Computed values

Cs2Rb3Br5 in C2/m, interstitial Rb by HSE06 => transition level above valence band (+1/0) 4.99 eV, transition level below conduction band (+1/0) 0.21 eV
Tm3Cu4Ge4 in Immm, no. 71 by r²SCAN => plasma frequency 3.25 eV, rms Fermi velocity 6.22 ×10⁵ m/s, resistivity times mean free path 30.5 ×10⁻¹⁶ Ω m², lowest plasma frequency 2.58 eV, highest plasma frequency 4.00 eV, resistivity times mean free path along best axis 22.0 ×10⁻¹⁶ Ω m²
BaTb2NiO5 in Immm, no. 71, temperature: 300 K by r2SCAN+U => median free path (heat carriers) 9.7 nm, median speed (heat carriers) 2.6 km/s, median lifetime (heat carriers) 3.9 ps
ordered Ta1.5Nb1.5Pt in R32, no. 155, neutral platinum on the niobium site (Pt(Nb)), relative to the pure elements, supercell of 32 atoms by OFR2 (remark: doubtful: it includes the strain energy of another functional's geometry) => formation energy -0.46 eV
C8H16CuN6O7 in P-1, no. 2 by r2SCAN+rVV10 => field gradient Vzz (Cu) -13.0 ×10²¹ V/m², field gradient's asymmetry (Cu) 0.18, quadrupole coupling size (Cu) 69.3 MHz, highest NQR line (Cu) 34.8 MHz
Sr2.2Ba0.8V2O8 in R-3m, random alloy by r²SCAN (remark: The cell didn't keep the structure that is given, since the atoms of one kind of site moved 0.18 Å together, so its values are those of a distorted form) => mixing energy 5.6 meV/atom, interaction parameter 0.125 eV per shared site, density 4.66 g/cm³, volume above Vegard's law 0.4 %
Ba7As4O in C2/m, no. 12 by r2SCAN+rVV10 => elastic constant (C11) 50.2 GPa, elastic constant (C12) 15.9 GPa, elastic constant (C13) 15.4 GPa, elastic constant (C22) 56.8 GPa, elastic constant (C23) 30.4 GPa, elastic constant (C33) 46.4 GPa
SrMg2WN4 in Pmn2_1, no. 31 by r²SCAN (remark: signs depend on the cell's orientation) => piezoelectric stress coefficient (e15) 0.11 C/m², piezoelectric stress coefficient (e24) 0.55 C/m², piezoelectric stress coefficient (e31) 0.39 C/m², piezoelectric stress coefficient (e32) 0.23 C/m², piezoelectric stress coefficient (e33) -0.78 C/m²
H in an interstitial site at the interface between NiSi2(110) and the Si(110) substrate, areal density 1.59 × 10¹⁴ cm⁻² by HSE06 (remark: another sort of site lies lower; an idealized interface; the same calculation in r2SCAN failed its lab check) => segregation energy (from the interior of Si) -1.24 eV, segregation energy (from the interior of NiSi2) -1.11 eV, partition energy (inside NiSi2 less inside Si) -0.13 eV, shift of the electron barrier (doped less clean) -0.04 eV
CsBrF2 in C2/m by PET-MAD-S 1.6 (machine-learned potential) => highest zone-centre vibration of the computed cell 475.2 cm⁻¹
Rh6AuIn5 in Cmmm, no. 65 by r²SCAN => theoretical band gap with spin-orbit coupling 0.00 eV
Sr2GaSi3 in Fmmm by r²SCAN => unscreened plasma energy of free electrons 4.29 eV, least unscreened plasma energy over polarisations 2.88 eV, lowest plasmon 1.91 eV, width of clear window above plasmon 0.00 eV, sunlight absorbed by an opaque piece 47 %, daylight through a 10 nm film 57 %
Ta2GaC MAX phase, (0001) in-plane biaxial strain of +2% by MS2 => density of states within about 0.2 eV of the Fermi level 0.408 states/eV per atom
RbK2ZnH5 in I4/mcm, no. 140 by r²SCAN => volume 17.9 Å³/atom
YNiGe2 in Immm, no. 71 by r²SCAN => interband ε2 (3 eV) 15, interband ε2 (5 eV) 11
NbSeBr3 in P2/c, no. 13 by r2SCAN+rVV10 and r2SCAN => electron Frohlich coupling 1.56, electron polaron binding 32 meV, electron polaron mass 1.9 m_e, hole Frohlich coupling 1.65, hole polaron binding 34 meV, hole polaron mass 2.5 m_e